Computed values

BaAsSe2 (C2), holes / r2SCAN + spin-orbit coupling / Seebeck coefficient at 600 K and a carrier concentration of 1e+18 cm⁻³: 724 μV/K / Seebeck coefficient at 600 K and a carrier concentration of 1e+19 cm⁻³: 526 μV/K / Seebeck coefficient at 600 K and a carrier concentration of 1e+20 cm⁻³: 332 μV/K / Seebeck coefficient at 600 K and a carrier concentration of 1e+21 cm⁻³: 148 μV/K
half-Heusler NiYSb, electron transport / HSE06 + spin-orbit coupling / Seebeck coefficient at 600 K and a carrier concentration of 1e+18 cm⁻³: -78 μV/K / Seebeck coefficient at 600 K and a carrier concentration of 1e+19 cm⁻³: -414 μV/K / Seebeck coefficient at 600 K and a carrier concentration of 1e+20 cm⁻³: -267 μV/K / Seebeck coefficient at 600 K and a carrier concentration of 1e+21 cm⁻³: -93 μV/K
SnPtTe (Pca2_1, #29), holes / r2SCAN + spin-orbit coupling (remark: The undoped crystal's own electrons and holes change the coefficient by 10 μV/K or more up to 10¹⁹ per cm³ at 300 K, up to 10²⁰ at 600 K and up to 10²⁰ at 900 K, and the second set's often at heavier doping and lower temperature too. Those values hang on the gap, and on giving electrons and holes the same relaxation time. r2SCAN usually makes a gap too narrow. HSE06 gives these bands a gap of 0.17 eV) / Seebeck coefficient at 600 K and a carrier concentration of 1e+18 cm⁻³: 89 μV/K / Seebeck coefficient at 600 K and a carrier concentration of 1e+19 cm⁻³: 122 μV/K / Seebeck coefficient at 600 K and a carrier concentration of 1e+20 cm⁻³: 215 μV/K / Seebeck coefficient at 600 K and a carrier concentration of 1e+21 cm⁻³: 100 μV/K
beta-Mg2P2O7 (C2/m), electrons / r2SCAN + spin-orbit coupling / Seebeck coefficient at 600 K and a carrier concentration of 1e+18 cm⁻³: -487 μV/K / Seebeck coefficient at 600 K and a carrier concentration of 1e+19 cm⁻³: -292 μV/K / Seebeck coefficient at 600 K and a carrier concentration of 1e+20 cm⁻³: -119 μV/K
ScY3O6 (R-3, #148), electron transport / r2SCAN + spin-orbit coupling / Seebeck coefficient at 600 K and a carrier concentration of 1e+18 cm⁻³: -579 μV/K / Seebeck coefficient at 600 K and a carrier concentration of 1e+19 cm⁻³: -384 μV/K / Seebeck coefficient at 600 K and a carrier concentration of 1e+20 cm⁻³: -216 μV/K / Seebeck coefficient at 600 K and a carrier concentration of 1e+21 cm⁻³: -132 μV/K
BiAgCa (P6_3mc, #186), holes / HSE06 + spin-orbit coupling / Seebeck coefficient at 600 K and a carrier concentration of 1e+18 cm⁻³: -60 μV/K / Seebeck coefficient at 600 K and a carrier concentration of 1e+19 cm⁻³: -54 μV/K / Seebeck coefficient at 600 K and a carrier concentration of 1e+20 cm⁻³: 17 μV/K
Cu2P7 (C2/m, #12), electron transport / r2SCAN + spin-orbit coupling (remark: The undoped crystal's own electrons and holes change the coefficient by 10 μV/K or more up to 10¹⁹ per cm³ at 900 K, and the second set's often at heavier doping and lower temperature too. Those values hang on the gap, and on giving electrons and holes the same relaxation time. r2SCAN usually makes a gap too narrow) / Seebeck coefficient at 600 K and a carrier concentration of 1e+18 cm⁻³: -629 μV/K / Seebeck coefficient at 600 K and a carrier concentration of 1e+19 cm⁻³: -434 μV/K / Seebeck coefficient at 600 K and a carrier concentration of 1e+20 cm⁻³: -242 μV/K / Seebeck coefficient at 600 K and a carrier concentration of 1e+21 cm⁻³: -76 μV/K
K3B12H12I (R-3m, #166), holes / HSE06 + spin-orbit coupling / Seebeck coefficient at 600 K and a carrier concentration of 1e+18 cm⁻³: 749 μV/K / Seebeck coefficient at 600 K and a carrier concentration of 1e+19 cm⁻³: 550 μV/K / Seebeck coefficient at 600 K and a carrier concentration of 1e+20 cm⁻³: 352 μV/K / Seebeck coefficient at 600 K and a carrier concentration of 1e+21 cm⁻³: 150 μV/K
YAgZnF6 (P-31c), holes / HSE06 + spin-orbit coupling (remark: The holes are so heavy that they may hop rather than move in bands, which the calculation assumes) / Seebeck coefficient at 600 K and a carrier concentration of 1e+18 cm⁻³: 849 μV/K / Seebeck coefficient at 600 K and a carrier concentration of 1e+19 cm⁻³: 650 μV/K / Seebeck coefficient at 600 K and a carrier concentration of 1e+20 cm⁻³: 452 μV/K / Seebeck coefficient at 600 K and a carrier concentration of 1e+21 cm⁻³: 252 μV/K
SrAg2O2 (I41/amd), holes / r2SCAN + spin-orbit coupling / Seebeck coefficient at 600 K and a carrier concentration of 1e+18 cm⁻³: 707 μV/K / Seebeck coefficient at 600 K and a carrier concentration of 1e+19 cm⁻³: 509 μV/K / Seebeck coefficient at 600 K and a carrier concentration of 1e+20 cm⁻³: 314 μV/K / Seebeck coefficient at 600 K and a carrier concentration of 1e+21 cm⁻³: 138 μV/K
OsSbTe (P2_1/c, #14), holes / r2SCAN + spin-orbit coupling (remark: The undoped crystal's own electrons and holes change the coefficient by 10 μV/K or more up to 10¹⁹ per cm³ at 900 K, and the second set's often at heavier doping and lower temperature too. Those values hang on the gap, and on giving electrons and holes the same relaxation time. r2SCAN usually makes a gap too narrow. HSE06 gives these bands a gap of 1.34 eV) / Seebeck coefficient at 600 K and a carrier concentration of 1e+18 cm⁻³: 720 μV/K / Seebeck coefficient at 600 K and a carrier concentration of 1e+19 cm⁻³: 524 μV/K / Seebeck coefficient at 600 K and a carrier concentration of 1e+20 cm⁻³: 328 μV/K / Seebeck coefficient at 600 K and a carrier concentration of 1e+21 cm⁻³: 145 μV/K
AlSr3HO4 (I4/mcm, #140), electron transport / r2SCAN + spin-orbit coupling / Seebeck coefficient at 600 K and a carrier concentration of 1e+18 cm⁻³: -734 μV/K / Seebeck coefficient at 600 K and a carrier concentration of 1e+19 cm⁻³: -536 μV/K / Seebeck coefficient at 600 K and a carrier concentration of 1e+20 cm⁻³: -341 μV/K / Seebeck coefficient at 600 K and a carrier concentration of 1e+21 cm⁻³: -160 μV/K
Bi2WO6 (Pca21), holes / r2SCAN + spin-orbit coupling / Seebeck coefficient at 600 K and a carrier concentration of 1e+18 cm⁻³: 772 μV/K / Seebeck coefficient at 600 K and a carrier concentration of 1e+19 cm⁻³: 574 μV/K / Seebeck coefficient at 600 K and a carrier concentration of 1e+20 cm⁻³: 376 μV/K / Seebeck coefficient at 600 K and a carrier concentration of 1e+21 cm⁻³: 186 μV/K
AsSe2 (C2/m, #12), holes / r2SCAN + spin-orbit coupling (remark: The undoped crystal's own electrons and holes change the coefficient by 10 μV/K or more up to 10¹⁹ per cm³ at 900 K, and the second set's often at heavier doping and lower temperature too. Those values hang on the gap, and on giving electrons and holes the same relaxation time. r2SCAN usually makes a gap too narrow. HSE06 gives these bands a gap of 1.08 eV) / Seebeck coefficient at 600 K and a carrier concentration of 1e+18 cm⁻³: 660 μV/K / Seebeck coefficient at 600 K and a carrier concentration of 1e+19 cm⁻³: 470 μV/K / Seebeck coefficient at 600 K and a carrier concentration of 1e+20 cm⁻³: 275 μV/K / Seebeck coefficient at 600 K and a carrier concentration of 1e+21 cm⁻³: 104 μV/K
CuMgLaP2 (P3m1, #156), electron transport / HSE06 + spin-orbit coupling / Seebeck coefficient at 600 K and a carrier concentration of 1e+18 cm⁻³: -648 μV/K / Seebeck coefficient at 600 K and a carrier concentration of 1e+19 cm⁻³: -450 μV/K / Seebeck coefficient at 600 K and a carrier concentration of 1e+20 cm⁻³: -259 μV/K / Seebeck coefficient at 600 K and a carrier concentration of 1e+21 cm⁻³: -110 μV/K
AgP15 (P-1, #2), electron transport / HSE06 + spin-orbit coupling / Seebeck coefficient at 600 K and a carrier concentration of 1e+18 cm⁻³: -642 μV/K / Seebeck coefficient at 600 K and a carrier concentration of 1e+19 cm⁻³: -444 μV/K / Seebeck coefficient at 600 K and a carrier concentration of 1e+20 cm⁻³: -258 μV/K / Seebeck coefficient at 600 K and a carrier concentration of 1e+21 cm⁻³: -103 μV/K
PdS2 (C2/m, #12), electron transport / r2SCAN + spin-orbit coupling (remark: The undoped crystal's own electrons and holes change the coefficient by 10 μV/K or more up to 10¹⁹ per cm³ at 300 K, up to 10²⁰ at 600 K and up to 10²⁰ at 900 K, and the second set's often at heavier doping and lower temperature too. Those values hang on the gap, and on giving electrons and holes the same relaxation time. r2SCAN usually makes a gap too narrow. HSE06 gives these bands a gap of 0.84 eV) / Seebeck coefficient at 600 K and a carrier concentration of 1e+18 cm⁻³: -76 μV/K / Seebeck coefficient at 600 K and a carrier concentration of 1e+19 cm⁻³: -123 μV/K / Seebeck coefficient at 600 K and a carrier concentration of 1e+20 cm⁻³: -234 μV/K / Seebeck coefficient at 600 K and a carrier concentration of 1e+21 cm⁻³: -112 μV/K
UCdBa2O6 (Fm-3m, #225), holes / r2SCAN + spin-orbit coupling / Seebeck coefficient at 600 K and a carrier concentration of 1e+18 cm⁻³: 741 μV/K / Seebeck coefficient at 600 K and a carrier concentration of 1e+19 cm⁻³: 542 μV/K / Seebeck coefficient at 600 K and a carrier concentration of 1e+20 cm⁻³: 346 μV/K / Seebeck coefficient at 600 K and a carrier concentration of 1e+21 cm⁻³: 162 μV/K
SnAg2BaSe2S2 (C2, #5), holes / HSE06 + spin-orbit coupling / Seebeck coefficient at 600 K and a carrier concentration of 1e+18 cm⁻³: 474 μV/K / Seebeck coefficient at 600 K and a carrier concentration of 1e+19 cm⁻³: 280 μV/K / Seebeck coefficient at 600 K and a carrier concentration of 1e+20 cm⁻³: 112 μV/K
β-MgCl2, holes / HSE06 + spin-orbit coupling / Seebeck coefficient at 600 K and a carrier concentration of 1e+18 cm⁻³: 688 μV/K / Seebeck coefficient at 600 K and a carrier concentration of 1e+19 cm⁻³: 490 μV/K / Seebeck coefficient at 600 K and a carrier concentration of 1e+20 cm⁻³: 295 μV/K / Seebeck coefficient at 600 K and a carrier concentration of 1e+21 cm⁻³: 122 μV/K
X1-Lu2SiO5, electron transport / HSE06 + spin-orbit coupling / Seebeck coefficient at 600 K and a carrier concentration of 1e+18 cm⁻³: -483 μV/K / Seebeck coefficient at 600 K and a carrier concentration of 1e+19 cm⁻³: -288 μV/K / Seebeck coefficient at 600 K and a carrier concentration of 1e+20 cm⁻³: -116 μV/K
Sb2Se2S (R3m), electrons / HSE06 + spin-orbit coupling / Seebeck coefficient at 600 K and a carrier concentration of 1e+18 cm⁻³: -421 μV/K / Seebeck coefficient at 600 K and a carrier concentration of 1e+19 cm⁻³: -242 μV/K / Seebeck coefficient at 600 K and a carrier concentration of 1e+20 cm⁻³: -101 μV/K
Ag3CsS2 (C2/m, #12), holes / r2SCAN + spin-orbit coupling (remark: The undoped crystal's own electrons and holes change the coefficient by 10 μV/K or more up to 10¹⁸ per cm³ at 600 K and up to 10¹⁹ at 900 K, and the second set's often at heavier doping and lower temperature too. Those values, of which some even have their sign reversed, hang on the gap, and on giving electrons and holes the same relaxation time. r2SCAN usually makes a gap too narrow. HSE06 gives these bands a gap of 1.31 eV) / Seebeck coefficient at 600 K and a carrier concentration of 1e+18 cm⁻³: 660 μV/K / Seebeck coefficient at 600 K and a carrier concentration of 1e+19 cm⁻³: 474 μV/K / Seebeck coefficient at 600 K and a carrier concentration of 1e+20 cm⁻³: 278 μV/K / Seebeck coefficient at 600 K and a carrier concentration of 1e+21 cm⁻³: 99 μV/K
Cd2GeP4 (Pnma), electrons / r2SCAN + spin-orbit coupling (remark: The undoped crystal's own electrons and holes change the coefficient by 10 μV/K or more up to 10¹⁸ per cm³ at 900 K, and the second set's often at heavier doping and lower temperature too. Those values hang on the gap, and on giving electrons and holes the same relaxation time. r2SCAN usually makes a gap too narrow. HSE06 gives these bands a gap of 1.26 eV) / Seebeck coefficient at 600 K and a carrier concentration of 1e+18 cm⁻³: -596 μV/K / Seebeck coefficient at 600 K and a carrier concentration of 1e+19 cm⁻³: -399 μV/K / Seebeck coefficient at 600 K and a carrier concentration of 1e+20 cm⁻³: -209 μV/K / Seebeck coefficient at 600 K and a carrier concentration of 1e+21 cm⁻³: -56 μV/K
chalcopyrite LiInSe2 (I-42d), electrons / HSE06 + spin-orbit coupling / Seebeck coefficient at 600 K and a carrier concentration of 1e+18 cm⁻³: -406 μV/K / Seebeck coefficient at 600 K and a carrier concentration of 1e+19 cm⁻³: -216 μV/K / Seebeck coefficient at 600 K and a carrier concentration of 1e+20 cm⁻³: -74 μV/K
ScAgBaSe2S (Cmcm, #63), holes / r2SCAN + spin-orbit coupling / Seebeck coefficient at 600 K and a carrier concentration of 1e+18 cm⁻³: 554 μV/K / Seebeck coefficient at 600 K and a carrier concentration of 1e+19 cm⁻³: 359 μV/K / Seebeck coefficient at 600 K and a carrier concentration of 1e+20 cm⁻³: 186 μV/K / Seebeck coefficient at 600 K and a carrier concentration of 1e+21 cm⁻³: 80 μV/K
Bi2Sr4O (I4/mmm, #139), electron transport / r2SCAN + spin-orbit coupling (remark: The undoped crystal's own electrons and holes change the coefficient by 10 μV/K or more up to 10¹⁸ per cm³ at 900 K, and the second set's often at heavier doping and lower temperature too. Those values hang on the gap, and on giving electrons and holes the same relaxation time. r2SCAN usually makes a gap too narrow. HSE06 gives these bands a gap of 0.86 eV) / Seebeck coefficient at 600 K and a carrier concentration of 1e+18 cm⁻³: -433 μV/K / Seebeck coefficient at 600 K and a carrier concentration of 1e+19 cm⁻³: -243 μV/K / Seebeck coefficient at 600 K and a carrier concentration of 1e+20 cm⁻³: -102 μV/K
SnHgS (P3m1, #156), electron transport / HSE06 + spin-orbit coupling / Seebeck coefficient at 600 K and a carrier concentration of 1e+18 cm⁻³: -515 μV/K / Seebeck coefficient at 600 K and a carrier concentration of 1e+19 cm⁻³: -359 μV/K / Seebeck coefficient at 600 K and a carrier concentration of 1e+20 cm⁻³: -176 μV/K / Seebeck coefficient at 600 K and a carrier concentration of 1e+21 cm⁻³: -65 μV/K
BeZn3Se4 (I-42m, #121), holes / r2SCAN + spin-orbit coupling / Seebeck coefficient at 600 K and a carrier concentration of 1e+18 cm⁻³: 609 μV/K / Seebeck coefficient at 600 K and a carrier concentration of 1e+19 cm⁻³: 412 μV/K / Seebeck coefficient at 600 K and a carrier concentration of 1e+20 cm⁻³: 225 μV/K / Seebeck coefficient at 600 K and a carrier concentration of 1e+21 cm⁻³: 92 μV/K
PtErSb (F-43m, #216), electron transport / HSE06 / Seebeck coefficient at 600 K and a carrier concentration of 1e+18 cm⁻³: -525 μV/K / Seebeck coefficient at 600 K and a carrier concentration of 1e+19 cm⁻³: -360 μV/K / Seebeck coefficient at 600 K and a carrier concentration of 1e+20 cm⁻³: -247 μV/K / Seebeck coefficient at 600 K and a carrier concentration of 1e+21 cm⁻³: -113 μV/K
Ga2CaAs2O7 (R32, #155), holes / HSE06 + spin-orbit coupling / Seebeck coefficient at 600 K and a carrier concentration of 1e+18 cm⁻³: 812 μV/K / Seebeck coefficient at 600 K and a carrier concentration of 1e+19 cm⁻³: 614 μV/K / Seebeck coefficient at 600 K and a carrier concentration of 1e+20 cm⁻³: 416 μV/K / Seebeck coefficient at 600 K and a carrier concentration of 1e+21 cm⁻³: 219 μV/K
InSb3S6 (P2_1/m, #11), electron transport / r2SCAN + spin-orbit coupling / Seebeck coefficient at 600 K and a carrier concentration of 1e+18 cm⁻³: -591 μV/K / Seebeck coefficient at 600 K and a carrier concentration of 1e+19 cm⁻³: -392 μV/K / Seebeck coefficient at 600 K and a carrier concentration of 1e+20 cm⁻³: -192 μV/K / Seebeck coefficient at 600 K and a carrier concentration of 1e+21 cm⁻³: -67 μV/K